First-principles data

Nb1 S1 Zr1 in P4/nmm; a learned potential, on a structure that the potential relaxed and DFT didn't; volume by a learned potential, on a structure that it relaxed and DFT didn't 17.94 Å³ per atom; formation energy by a learned potential, on a structure that it relaxed and DFT didn't -1.151 eV per atom; energy above rivals by a learned potential, on a structure that it relaxed and DFT didn't 102 meV per atom